crystal  space group  case  functional  result
ordered MnSi0.5Ge0.5  P21  biaxial ε∥ = -0.8%, (001) plane  GGA-PBEsol  longest Ge bond length in the first coordination shell 2.850 Å; out-of-plane strain ε⊥ for the (001) orientation 0.504 %
ordered MgSn0.5Ge0.5N2  Pmn21  -0.5% [100] uniaxial strain  r²SCAN  longest Ge bond length in the first coordination shell 1.879 Å; mean lateral strain ε_lat 0.121 %